DFT results

DFT (PBE) predicts that RbAlHf2O6 in P4/mmm has a conventional cell volume (Z = 1) of 145.7 Å³. PET-OMat-S (machine-learned potential) gives Dy2Hf2O7 in Fd-3m a conventional cell volume of 1157 Å³, a number of atoms in the cell of 88 and a volume per atom of 13.15 Å³. SevenNet-0 (machine-learned potential) predicts that trigonal CaLaNi2As2 in P-3m1 has a conventional cell volume (6 atoms) of 120.8 Å³ and a volume per atom of 20.14 Å³. r2SCAN+rVV10 gives rhombohedral K5As2 in R-3m a conventional cell volume (hexagonal axes) of 1463 Å³ and a number of atoms in the cell of 42. r2SCAN+D3(BJ) gives calomel (HgCl) a conventional cell volume (8 atoms) of 218.0 Å³. r2SCAN meta-GGA predicts that NaVH4 in P4mm has a conventional cell volume of 100.7 Å³, a number of atoms in the cell of 12 and a volume per atom of 8.390 Å³. r2SCAN meta-GGA gives tetragonal W3Mo4 in I4/mmm a conventional cell volume (Z = 2) of 220.8 Å³. r2SCAN meta-GGA gives tetragonal CuMnS2 in I-42d a conventional cell volume (16 atoms) of 303.0 Å³. PET-MAD-S 1.6+D3(BJ) (machine-learned potential) gives monoclinic ordered Zr0.5Ti0.5Cl4 in P2 a conventional cell volume of 260.9 Å³, a number of atoms in the cell of 10 and a volume per atom of 26.09 Å³. PBEsol+D3(BJ) gives BeZn2O3 in Imm2 a conventional cell volume of 117.0 Å³ and a number of formula units Z of 2. DFT-LDA predicts that gamma-ZrH in P42/mmc has a conventional cell volume (Z = 2) of 49.74 Å³. WC gives cubic PtFe in Pm-3m (remark: not the ground state) a conventional cell volume of 27.69 Å³, a number of formula units Z of 1 and a volume per atom of 13.84 Å³.